Calculated properties

* SrAlF5 (P21/c), Y on Sr's site, site 4e at 0.26 0.72 0.54: r²SCAN with HSE06 band edges (0/+) thermodynamic transition level above the valence band edge 8.78 eV, (0/+) thermodynamic transition level below the conduction band edge 1.04 eV, (-/0) thermodynamic transition level above the valence band edge 9.69 eV, (-/0) thermodynamic transition level below the conduction band edge 0.13 eV
* HfZrS6 (Pm): r²SCAN+rVV10 shifted to the HSE06 gap n(0) 2.71, optical permittivity ε_opt 7.34, optical constant n at 589 nm 2.96, birefringence in the long-wavelength limit 0.243, Δn at 589 nm 0.369, direct absorption onset at α = 1 μm⁻¹ 2.31 eV
* LiBiCu2O4 (P4/nmm): r²SCAN VB1–VB2 splitting in the spin channel of the VBM 0.37 eV
* Mn3Co (Immm): r²SCAN (remark: the magnetic order is undecided) site magnetic moment (max.) 3.49 μB, net magnetization 0.00 T, abs((N_↑ − N_↓)/(N_↑ + N_↓)) at EF 0.00 %, energy change from FM to the most stable non-FM ordering -215 meV per magnetic atom